NaPuCl4 (space group P4/mmm) by r2SCAN+U => mean Bader atomic volume of sodium 9.8 Å³, mean Bader atomic volume of plutonium 20.2 Å³, mean Bader atomic volume of chlorine 30.1 Å³
Na2LiP (space group P6_3/mmc) by r2SCAN => average electron effective mass 0.21 mₑ
YbCu4Cd (space group F-43m) by r2SCAN => unscreened Drude ħω_p 4.14 eV, lowest plasmon energy 9.00 eV, −ε1/ε2 at 633 nm 0.23, solar-weighted absorptance of an optically thick sample 35 %, visible light transmittance of a 10 nm film 26 %, interband ε2 averaged over 800–2500 nm 40
MgZnO2 (space group P3m1), vacancy on the Mg sublattice by r2SCAN with HSE06 band edges => number of unpaired electrons (q = -1) 1, number of unpaired electrons (q = -2) 0.00